DFT results

r2SCAN predicts that MgSiO3 ilmenite has a unit cell volume (hexagonal axes) of 262.3 Å³, a number of formula units Z of 6 and a volume per atom of 8.743 Å³.
SevenNet-0 (machine-learned potential) gives fluorite-type ScH2 a unit cell volume of 108.9 Å³ and a number of formula units Z of 4.
revPBE+D3(BJ) gives InB2P2As (P3m1) a unit cell volume (6 atoms) of 93.43 Å³.
r2SCAN gives ordered Ba0.5Sr0.5PdIn (P-3m1) a unit cell volume (6 atoms) of 171.3 Å³ and a volume per atom of 28.55 Å³.